{"compound": "Fm-3m Au(111) on F-43m AlSb(110), fit 3", "method": "r2SCAN+rVV10", "shortest distance across [Å]": 2.50, "interface dipole [eV]": 0.650}
{"compound": "Ag3HfCl8", "space_group": "#21", "method": "r2SCAN+rVV10", "net spin moment (with spin-orbit coupling) [μB per formula unit]": 0.35}
{"compound": "Be2PN3", "space_group": "#36", "method": "DFT-r2SCAN", "shear modulus [GPa]": 195, "Young's modulus [GPa]": 456}
{"compound": "SrRhH5", "space_group": "#57", "method": "DFT-r2SCAN", "mean electron mass [m_e]": 1.10}